Computed values

Cs₃O₄P (space group Pnma) by r²SCAN, of the electrons alone, at long wavelengths → RI 1.644, refractive index anisotropy (Δn) 0.011
Be₂La₂O₅ (space group C2/c) by r²SCAN, of the electrons alone, at long wavelengths → RI 2.060, refractive index anisotropy (Δn) 0.078
CsO₆Se₂Y (space group Pa3̄) by r²SCAN, of the electrons alone, at long wavelengths → RI 1.788, refractive index anisotropy (Δn) 0.000
BiO₅PbV (space group C2/m) by r²SCAN, of the electrons alone, at long wavelengths → RI 2.278, refractive index anisotropy (Δn) 0.121